When monoclinic Sc3BrCl7 (Cm) is calculated with DFT-r2SCAN, the Curie temperature is 102 K, the mean-field transition temperature TMF is 227 K, the Curie-Weiss temperature θCW is 226 K and the spin-wave bandwidth is 654 meV.
When tetragonal Zr4Ir (I4/m) is calculated with DFT-r2SCAN, the shear modulus is 47 GPa and the E is 123 GPa.